| crystal | space group | system | theory | remark | result |
|---|---|---|---|---|---|
| BaLu2ThO6 | No. 26 | - | HSE06 hybrid DFT | - | calculated least direct gap 5.99 eV; density 9.03 g/cm³ |
| 2H-VTe2 | - | two-dimensional structure, 2 layers | PET-OMat-S (machine-learned potential) | doubtful: it includes the strain energy of another functional's geometry | cleavage energy 0.00 J/m² |
| Sr2MnSeO6 | C2/m | - | r2SCAN meta-GGA | - | largest spin moment on one atom 4.350 μB |
| Tl2BiF5 | No. 38 | - | r2SCAN+rVV10 | - | net moment 0.00 μB per atom |
| Ti2Cd | I4/mmm | -0.8% biaxial strain in the (001) plane | r2SCAN meta-GGA | - | lowest optical phonon at the zone centre (negative if imaginary) 104.0 cm⁻¹ |
| Cs2KCa2F7 | No. 139 | - | HSE06 hybrid DFT | - | volume 20.0 Å³ per atom |
| CsCl | No. 194 | - | GGA-PBEsol | - | lowest optical phonon at the zone centre (negative if imaginary) 27.79 cm⁻¹ |
| V3MoO8 | No. 65 | - | r2SCAN meta-GGA | - | shear modulus 116 GPa; Young's modulus 298 GPa |